KBC9N3F5 (P2_1/c); HSE; theoretical E_g (direct) 5.34 eV; theoretical E_g^SOC 5.34 eV
Na3GaS3 (P2_1/c); r²SCAN; ΔE_hull 0.0 meV atom⁻¹; cohesive energy per atom 3.36 eV/atom; crystal density 2.51 g cm⁻³
ThCr2Si2-type SrCo2Si2 (I4/mmm), (001) surface, ending in Si over 2 Co and, on the other side, ending in Sr over Si; r²SCAN; mean surface excess energy per unit area 1.22 J/m^2; isotropic part of the mean tensile surface stress 0.6 N/m
AlMoO(PO4)2 (P4/ncc); r2SCAN+U; one-dimensional r.m.s. amplitude of vibration of aluminum atoms at 0 K 0.046 Å; one-dimensional r.m.s. amplitude of vibration of molybdenum atoms at 0 K 0.034 Å; one-dimensional r.m.s. amplitude of vibration of phosphorus atoms at 0 K 0.041 Å; one-dimensional r.m.s. amplitude of vibration of oxygen atoms at 0 K 0.064 Å
ZrW2CrMo2N6 (P312); HSE; theoretical energy band gap 0.0 eV
CaAu4Al8Si (P4mm); r²SCAN; unscreened free-carrier plasma energy ħω_p 4.74 eV; minimum Drude plasma frequency over polarization directions 3.02 eV; energy of the lowest plasmon mode 15.68 eV; localised surface plasmon Q factor (−ε_1/ε_2) for 633 nm light 0.03; solar absorptance α_s (opaque) 39 %; visible light transmittance of a 10 nm film 45 %
Eu2VMoO8 (I-4); HSE; theoretical band gap in one spin channel 4.61 eV
Ba2CaBiO5 (Cmc2_1); r²SCAN; electric field gradient (EFG) V_zz at calcium nuclei 3.20 ×10²¹ V/m²; asymmetry parameter of the electric field gradient at Ca 0.54; Ca quadrupolar coupling constant C_Q (absolute value) 3.15 MHz; highest Ca NQR frequency 0.655 MHz; electric field gradient (EFG) V_zz at bismuth nuclei -19.8 ×10²¹ V/m²; asymmetry parameter of the electric field gradient at Bi 0.63
Mn3CdO4 (R-3m); r²SCAN; θ_D from elastic constants 453.2 K
HgZn2Te3 (Cc), electrons; HSE06+SOC; Seebeck coefficient (1e+18 cm⁻³ doping, 900 K) -339 μV/K; Seebeck coefficient (1e+19 cm⁻³ doping, 900 K) -164 μV/K; Seebeck coefficient (1e+20 cm⁻³ doping, 900 K) -102 μV/K
NiAs-type scandium monotelluride (P6_3/mmc), wavelength: 633, thickness: 10; r2SCAN+rVV10; CIE b* -3; chroma 7; total solar absorptance of a smooth, flat surface 58 %; T_vis (daylight, 10 nm thick film) 63 %; hyperbolic bandwidth 0.00 eV; reflectance difference between polarizations at 633 nm 13 points
aluminium sulphide (01-12) surface (R-3c), top layer S, then Al, from the bulk band edges; r²SCAN; valence band maximum below the vacuum level 6.5 eV
full-Heusler Ru2TiSi (110) surface, slab: large; RPBE; hydrogen adsorption energy calculated with the RPBE functional -0.614 eV
Ag (Im-3m), +2.4% uniaxial strain along [001]; r2SCAN+D3(BJ); N(E) within ~0.2 eV of E_F 0.266 states/eV per atom; ⟨v_F⟩ 14.48 10⁵ m/s; axial stress under uniaxial loading (tensile positive) -1.387 GPa
rock-salt BaO (Fm-3m); optPBE-vdW; mean atomic volume 22 Å³/atom
VIr4Fe3 (I4/mmm); GGA-PBEsol (remark: not the ground state; doubtful: it relaxed to a cell whose proportions differ from the given one's by over 8%); net magnetization 0.6 μ_B/atom